formula & symmetry & system & method & remark & result \\
\hline
LaO$_{6}$PdSb & P312 & N dopant on an O site & r²SCAN with HSE06 band edges & - & number of unpaired spins in charge state 0 1; number of unpaired spins in charge state -1 0.00 \\
4H-AlN & P63mc & Co on Al's site, site 2b at 1/3 2/3 0.25 & r²SCAN with HSE06 band edges & - & number of unpaired spins in charge state +2 0.00; number of unpaired spins in charge state +1 5; number of unpaired spins in charge state 0 4; number of unpaired spins in charge state -1 3 \\
BaGaHSn & P3m1 & Sn vacancy defect & r²SCAN with HSE06 band edges & - & number of unpaired spins in charge state +1 1; number of unpaired spins in charge state -1 1; number of unpaired spins in charge state -2 0.00 \\
B$_{2}$CsNbO$_{6}$ & Pmn2$_{1}$ & Cs vacancy defect & r²SCAN with HSE06 band edges & further charges may be stable & number of unpaired spins in charge state 0 1; number of unpaired spins in charge state -1 0.00 \\
Ba2ZnMoO6 & Fm-3m & Co on Zn's site & r²SCAN with HSE06 band edges & further charges may be stable & number of unpaired spins in charge state +3 2; number of unpaired spins in charge state +2 3; number of unpaired spins in charge state +1 4; number of unpaired spins in charge state 0 3; number of unpaired spins in charge state -1 2 \\
double perovskite O$_{6}$Sr$_{2}$TaY & - & Ni dopant on a Ta site & r²SCAN with HSE06 band edges & further charges may be stable & number of unpaired spins in charge state +2 1; number of unpaired spins in charge state 0 1; number of unpaired spins in charge state -1 0.00; number of unpaired spins in charge state -2 1; number of unpaired spins in charge state -3 2 \\
F$_{2}$O$_{3}$Te$_{2}$ & P$\bar{1}$ & interstitial O & r²SCAN+rVV10 with HSE06 band edges & - & number of unpaired spins in charge state +2 0.00; number of unpaired spins in charge state 0 0.00; number of unpaired spins in charge state -1 1; number of unpaired spins in charge state -2 0.00 \\
Ag$_{10}$O$_{13}$Si$_{4}$ & P$\bar{1}$ & Si vacancy defect, 2i site at (0.22, 0.58, 0.75) & r²SCAN with HSE06 band edges & - & number of unpaired spins in charge state 0 2; number of unpaired spins in charge state -1 1 \\
CuOSbSe$_{2}$Sr & P2$_{1}$/m & F dopant on a Se site, Wyckoff position 2e at (0.58, 0.25, 0.71) & r²SCAN with HSE06 band edges & - & number of unpaired spins in charge state +1 0.00; number of unpaired spins in charge state -1 0.00; number of unpaired spins in charge state -2 1; number of unpaired spins in charge state -3 0.00 \\
Ca5Ga6O14 & Cmc21 & N on O's site, site 8b at 0.13 0.12 0.38 & r²SCAN with HSE06 band edges & further charges may be stable & number of unpaired spins in charge state +2 1; number of unpaired spins in charge state 0 1; number of unpaired spins in charge state -1 0.00 \\
AuFO & R$\bar{3}$ & antisite O on the F sublattice & r²SCAN with HSE06 band edges & - & number of unpaired spins in charge state 0 1 \\
BaSe$_{3}$ & P$\bar{4}$2$_{1}$m & Sb dopant on a Se site, Wyckoff position 2c at (0, 0.5, 0.17) & r²SCAN+rVV10 with HSE06 band edges & - & number of unpaired spins in charge state +1 0.00; number of unpaired spins in charge state 0 1; number of unpaired spins in charge state -1 0.00 \\
B$_{21}$H$_{18}$K & C2 & H vacancy defect, Wyckoff position 4c at (0.24, 0.78, 0.23) & r²SCAN with HSE06 band edges & - & number of unpaired spins in charge state +1 0.00; number of unpaired spins in charge state 0 1; number of unpaired spins in charge state -1 0.00 \\
Nb$_{2}$O$_{6}$Sn & C2/c & N dopant on an O site, site (0.22, 0.06, 0.35), multiplicity 8, Wyckoff letter f & r²SCAN with HSE06 band edges & further charges may be stable & number of unpaired spins in charge state 0 1; number of unpaired spins in charge state -1 0.00 \\
GeO$_{4}$Ti & P2$_{1}$/c & Cr dopant on a Ti site & r²SCAN with HSE06 band edges & - & number of unpaired spins in charge state +1 1; number of unpaired spins in charge state 0 2; number of unpaired spins in charge state -1 3 \\
Cl$_{2}$O$_{2}$U & Pnma & antisite Cl on the O sublattice, Wyckoff position 4c at (0.3, 0.25, 0.94) & r²SCAN with HSE06 band edges & - & number of unpaired spins in charge state +1 0.00; number of unpaired spins in charge state 0 1; number of unpaired spins in charge state -1 0.00 \\
Ag$_{2}$BeS$_{4}$Sn & I$\bar{4}$ & Al dopant on a Be site & r²SCAN with HSE06 band edges & further charges may be stable & number of unpaired spins in charge state +1 0.00; number of unpaired spins in charge state 0 1 \\
Zr(PO4)F & C2/c & interstitial Zr & r²SCAN with HSE06 band edges & further charges may be stable & number of unpaired spins in charge state +4 0.00; number of unpaired spins in charge state +3 1; number of unpaired spins in charge state +2 0.00; number of unpaired spins in charge state +1 1 \\
Cl$_{6}$Cs$_{2}$Ge & Fm$\bar{3}$m & Ba dopant on a Cs site & r²SCAN+rVV10 with HSE06 band edges & further charges may be stable & number of unpaired spins in charge state +1 0.00; number of unpaired spins in charge state 0 1 \\
Ba$_{3}$O$_{5}$Si & I4/mcm & Ba vacancy defect, Wyckoff site 8h, x = 0.18, y = 0.68, z = 0 & r²SCAN with HSE06 band edges & further charges may be stable & number of unpaired spins in charge state -1 1; number of unpaired spins in charge state -2 0.00 \\
β-MgMoO$_{4}$ & - & O vacancy defect, 8j, frac. coords. 0.14 0.36 0.61 & r²SCAN with HSE06 band edges & - & number of unpaired spins in charge state +2 0.00; number of unpaired spins in charge state +1 1; number of unpaired spins in charge state 0 0.00 \\
N$_{2}$OSi$_{2}$ & Cmc2$_{1}$ & As dopant on an O site & r²SCAN with HSE06 band edges & - & number of unpaired spins in charge state +3 0.00; number of unpaired spins in charge state +2 1; number of unpaired spins in charge state 0 1; number of unpaired spins in charge state -1 0.00 \\
Ba$_{3}$BrInSe$_{4}$ & I4/mcm & antisite Br on the Se sublattice & r²SCAN+rVV10 with HSE06 band edges & - & number of unpaired spins in charge state +1 0.00; number of unpaired spins in charge state 0 1; number of unpaired spins in charge state -1 0.00 \\
BaAgScTe$_{2}$Se & #63 & Vac$_\text{Se}$ & r²SCAN+rVV10 with HSE06 band edges & further charges may be stable; By its imaginary polar vibration the perfect crystal would distort at 0 K, and these numbers are for the undistorted form & number of unpaired spins in charge state +2 0.00; number of unpaired spins in charge state +1 1; number of unpaired spins in charge state 0 0.00 \\
Se$_{8}$Sn$_{2}$Zr$_{3}$ & C2/m & antisite Sn on the Se sublattice, 4i site at (0.11, 0, 0.4) & r²SCAN+rVV10 with HSE06 band edges & further charges may be stable & number of unpaired spins in charge state +4 0.00; number of unpaired spins in charge state +3 1; number of unpaired spins in charge state +1 1; number of unpaired spins in charge state -2 0.00 \\
MgCd3Te4 & P-43m & Cd vacancy & r²SCAN+rVV10 with HSE06 band edges & further charges may be stable & number of unpaired spins in charge state +2 0.00; number of unpaired spins in charge state -1 1; number of unpaired spins in charge state -2 0.00 \\
3R-MoS$_{2}$ & - & antisite Mo on the S sublattice, site 3a: 0 0 0.25 & r²SCAN+rVV10 with HSE06 band edges & - & number of unpaired spins in charge state +1 1; number of unpaired spins in charge state 0 2; number of unpaired spins in charge state -1 3 \\
O$_{6}$Sc$_{2}$Te & P4$_{2}$/mnm & N dopant on an O site, 8j, frac. coords. 0.31 0.31 0.35 & r²SCAN with HSE06 band edges & - & number of unpaired spins in charge state +1 2; number of unpaired spins in charge state 0 1; number of unpaired spins in charge state -1 0.00 \\
Ba3Y2O6 & I4/mmm & N on O's site, site 4e at 0 0 0.3 & r²SCAN with HSE06 band edges & further charges may be stable & number of unpaired spins in charge state +3 2; number of unpaired spins in charge state +2 1; number of unpaired spins in charge state 0 1; number of unpaired spins in charge state -1 0.00 \\
MoO$_{6}$Te & R$\bar{3}$ & antisite Mo on the Te sublattice & r²SCAN with HSE06 band edges & - & number of unpaired spins in charge state +3 1; number of unpaired spins in charge state +2 0.00; number of unpaired spins in charge state 0 0.00 \\
Bi4Ge3O12 & I-43d & Ge on Bi's site & r²SCAN with HSE06 band edges & - & number of unpaired spins in charge state +1 0.00; number of unpaired spins in charge state 0 1; number of unpaired spins in charge state -1 0.00 \\
K-phase NO$_{2}$SiY & C2/c & C dopant on a N site, site (0.04, 0.05, 0.87), multiplicity 8, Wyckoff letter f & r²SCAN with HSE06 band edges & By its imaginary polar vibration the perfect crystal would distort at 0 K, and these numbers are for the undistorted form & number of unpaired spins in charge state +3 0.00; number of unpaired spins in charge state +2 1; number of unpaired spins in charge state +1 0.00; number of unpaired spins in charge state 0 1; number of unpaired spins in charge state -1 0.00 \\